Computed values

Q: What does HSE06+D3 give for CuTa2HS4 in Pmma?
A: The calculated minimum direct energy gap is 1.75 eV and the density is 7.95 g/cm³.